Simulation summary

At the MACE-MPA-0 (machine-learned potential) level, β′-AgZn in Pm-3m, #221 shows a unit cell volume of 32.18 Å³ and a number of formula units Z of 1.

At the HSE06 level, YGaBAs₃ in C222₁, #20 shows a volume of the conventional unit cell (24 atoms) of 530.9 Å³ and a volume per atom of 22.12 Å³.

At the r2SCAN+rVV10 level, CsBaP in Pnma, #62 shows a conventional cell volume (12 atoms) of 455.2 Å³.

At the r2SCAN level, Sr2CdH6 in Fm-3m shows a conventional cell volume (36 atoms) of 469.7 Å³ and a volume per atom of 13.05 Å³.

At the r2SCAN+D4 level, Y₂H₅Cl in R3m, #160 shows a unit cell volume (hexagonal axes, 24 atoms) of 298.1 Å³.

According to PET-OMat-S (machine-learned potential), MnHfF₆ in P-1, #2 has a volume of the conventional unit cell (Z = 1) of 142.2 Å³.

At the r2SCAN+rVV10 level, MgCd(OH)₄ in P-3m1, #164 shows a unit cell volume of 88.10 Å³ and a number of atoms in the cell of 10.

At the HSE03 level, Mo₂Ge in P-3m1, #164 shows a unit cell volume of 45.40 Å³, a number of atoms in the cell of 3 and a volume per atom of 15.13 Å³.

At the PET-OMAD-S (machine-learned potential) level, Mg₈Ag₆AlSn in I4/mmm, #139 (remark: doubtful: it relaxed to a cell whose proportions differ from the given one's by over 8%) shows a cell volume V (32 atoms) of 593.0 Å³.

At the PET-OMat-S (machine-learned potential) level, MgCuNiAl in F-43m shows a unit cell volume of 215.6 Å³ and a number of formula units Z of 4.

According to PBEsol, Cs₂KLi₃Se₃O₁₂ in Imm2, #44 has a conventional cell volume of 798.3 Å³ and a number of atoms in the cell of 42.

At the r2SCAN level, La₂AgMg in Amm2, #38 shows a conventional cell volume (Z = 2) of 234.0 Å³.

According to HSEsol, NbMo in C2/m has a volume of the unit cell of 194.0 Å³ and a number of formula units Z of 6.

At the PBEsol level, La₄AlSbSeS in P-1, #2 shows a unit cell volume (Z = 2) of 466.3 Å³.

At the r2SCAN+rVV10 level, B2O2S in P21/c shows a unit-cell volume of 289.8 Å³ and a number of formula units Z of 4.

According to r2SCAN, Zr₇GeV₁₆O₅₆ in R-3, #148 has a cell volume V (hexagonal axes, Z = 3) of 4066 Å³.